Simulation summary

Ag1 Br2 Cl5 (P1) by r2SCAN+rVV10 => energy above hull 71 meV/atom, cohesive energy 1.82 eV/atom, density 3.50 g/cm³
Y4NiSn8 (Pmm2) by DFT (r2SCAN) => states at Fermi level with spin-orbit coupling 0.33 per eV per atom
Bi2 O7 Ti2 (C2/m) by DFT (r2SCAN) => density 6.48 g/cm³
V3O5F (Pc) by r2SCAN+U => electron density of states mass 5.8 m_e, effective density of conduction states at 300 K 3.5e+20 per cm³, distance to the next conduction band of its spin 0.00 eV, distance to the conduction bottom of the other spin 1.04 eV, hole mass 14 m_e, hole density of states mass 12 m_e
Al2 Bi3 In2 P1 (P3m1), on the lattice of In2Al2PSb3 by CAM-B3LYP => calculated smallest direct gap 1.691 eV
Ag1 Al3 (Pmmn), (100) slab, 5.8 Å film by vdW-DF-cx => calculated band gap 0.00 eV
BaIn2Te4 (Cccm) by r2SCAN and r2SCAN+rVV10 => electronic permittivity 7.47, ionic permittivity 3.82, refractive index 2.73, birefringence 0.427, reflectance below the gap 0.215, electronic polarisability 43.1 Å³ per formula unit
Ba2 O8 Ti3 (Pmmn) by DFT (r2SCAN) => volume 12.8 Å³/atom